A dilute Cu solute in La2Co7 in R-3m was studied in r²SCAN, where its copper heat of solution equals -0.32 eV, its heat of solution of copper at its solubility limit equals -0.10 eV, its V(cell with one Cu solute) − V(pristine cell) equals 1.7 Å^3 and its excess of the dissolution enthalpy at saturation over its element-referenced value equals 0.22 eV. Within r2SCAN + spin-orbit coupling, Rh6Sn5B2 in P-62m (remark: The undoped crystal's own electrons and holes change the coefficient by 10 μV/K or more up to 10²¹ per cm³ at 300 K, up to 10²¹ at 600 K and up to 10²¹ at 900 K, and the second set's often at heavier doping and lower temperature too. Those values hang on the overlap, and on giving electrons and holes the same relaxation time. r2SCAN can close a real gap. HSE06 gives these bands no gap) is found to have an undoped electrical conductivity over relaxation time at 300 K of 230 ×10¹⁸ per Ω m s, an undoped electrical conductivity over relaxation time at 600 K of 230 ×10¹⁸ per Ω m s and an undoped electrical conductivity over relaxation time at 900 K of 240 ×10¹⁸ per Ω m s. Within r²SCAN, ScZr3F15 in R-3c is found to have a frequency of the highest phonon mode of 651 1/cm, a frequency of the uppermost LO branch as q → 0 of 651 1/cm, an average phonon frequency of 300 1/cm, an equivalent Debye temperature for the first phonon frequency moment of 575 K, a width of the largest phonon bandgap of 54 1/cm and a phonon zero-point energy E_ZP of 55.7 meV atom⁻¹. Au4 Bi1 In1 Sb2 in I4/mmm was studied in r²SCAN, where its unscreened free-carrier plasma energy ħω_p equals 7.98 eV, its lowest unscreened intraband plasma energy over electric-field directions equals 7.48 eV, its lowest plasmon energy equals 9.76 eV, its LSPR quality factor −ε′/ε″ (λ = 633 nm) equals 1.2, its solar absorptance α_s (opaque) equals 16 % and its luminous transmittance of a 10 nm thick film equals 15 %. Within r2SCAN+rVV10, Ba2 S5 Sc1 Y1 in Cmc21 (for T = 600 K) is found to have a median group velocity of heat-carrying phonons along the direction of lowest thermal conductivity of 1.8 km/s and a median lifetime of phonons carrying heat along the worst-conducting direction of 6.4 ps. C24H16HgMn2N4S6Sb2 in P-1 was studied in r2SCAN+rVV10, where its average S Bader charge equals -0.93 e. S1 Se7 Ta1 W3 in Cm was studied in optB88-vdW (remark: doubtful: a reported test of magnetic order or of stability may not show what is said of it), where its near-Fermi-level density of states (DOS, window half-width ≈ 0.4 eV) equals 0.286 states/eV per atom. Within r²SCAN, Fe2 Se1 in Cmcm is found to have a mean-field ordering temperature of 1800 K, a Weiss temperature θ_W of 1730 K and an energy width of the spin-wave spectrum of 581 meV. Within PBEsol+DMFT, Fe8 In1 in I4/mmm is found to have a calculated band gap E_g of 0.0 eV. Within DFT-LDA, Cs2 Ga1 In1 Se4 in C2 is found to have a formation enthalpy of -0.9 eV per atom. Within GGA-PBEsol, Co2 Pd1 Y2 in I4/mmm is found to have a formation enthalpy of -0.2 eV per atom. Within r2SCAN with HSE06 band edges, Ca on Ga2AsSb(110) (remark: this method failed a lab check: a barrier's change between two contacts on one III–V crystal; this method failed a lab check: a barrier's change between two nitrides or other such compounds on Si or Ge) is found to have an electron injection barrier of 0.08 eV and a hole injection barrier of 0.33 eV. The (010) surface plane of Cu2 Rb2 S4 Zr1 in C2/m (t_film = 3.8 Å) was studied in GGA-PBEsol, where its calculated lowest direct bandgap equals 1.963 eV. CuPdAs in P4/nmm was studied in GGA-PBEsol (remark: without LO-TO splitting), where its maximum zone-center phonon frequency (no LO-TO splitting) equals 202 1/cm. Within r²SCAN, B2 CaCd in Pm-3m is found to have a bulk modulus K of 35 GPa. C3H2KN5O5 in P21/c was studied in r2SCAN+rVV10, where its N_v at 300 K equals 1.2e+21 per cm³ and its VB1–VB2 splitting equals 0.00 eV. Within r²SCAN, FeSi-type PdAl (for T = 600 K) (remark: metallic, and in good metals electrons carry most of the heat; by r2SCAN, their part is 55 W/(m K) at 300 K; the lattice part leaves out scattering by electrons, so may be too high) is found to have a lattice contribution to the thermal conductivity of 3.6 W/(m K), an isotopically pure lattice thermal conductivity of 3.6 W/(m K), a lattice thermal conductivity at a grain size of 100 nm of 2.7 W/(m K), a lattice heat diffusivity of 1.3 mm²/s, a heat capacity at constant volume (C_v) of 2.81 MJ/(m³ K) and a C_v-weighted anharmonic phonon linewidth as % of frequency of 3.6. O20 Ru4 Sr10 Ti1 in I4/mmm was studied in r²SCAN, where its electronic density of states at the Fermi level N(E_F) equals 0.18 per eV per atom. As2 Mn1 Pd8 in Cm was studied in r²SCAN, where its average volume per atom equals 15 Å³ per atom. Ag5 Ga6 Mg1 in C2/m was studied in r²SCAN, where its average volume per atom equals 17 Å³ per atom. Within r2SCAN+U, nickel titanium oxide in P1 is found to have a m_h* (5° from a*) of 4.4 m_0, a m_h* at 12° from [01−1] of 18 m_0 and a m_h* at 12° from [011] of 20 m_0. Mobile electrons in Hg1 Mg1 Se2 in Cm was studied in HSE06 + spin-orbit coupling, where its thermopower at 900 K for a doping level of 1e+18 cm⁻³ equals -392 μV/K, its thermopower at 900 K for a doping level of 1e+19 cm⁻³ equals -205 μV/K and its thermopower at 900 K for a doping level of 1e+20 cm⁻³ equals -72 μV/K. Within r2SCAN + spin-orbit coupling, half-Heusler TiIrAs in F-43m (remark: The undoped crystal's own electrons and holes change the coefficient by 10 μV/K or more up to 10¹⁸ per cm³ at 900 K, and the second set's often at heavier doping and lower temperature too. Those values hang on the gap, and on giving electrons and holes the same relaxation time. r2SCAN usually makes a gap too narrow. HSE06 gives these bands a gap of 1.42 eV) is found to have an undoped electrical conductivity over relaxation time at 600 K of 0.00054 ×10¹⁸ per Ω m s and an undoped electrical conductivity over relaxation time at 900 K of 0.030 ×10¹⁸ per Ω m s. Al3 Ca1 Pd4 in R-3m was studied in r²SCAN, where its hyperbolic bandwidth equals 0.00 eV and its average interband ε₂ between 800 and 2500 nm equals 28.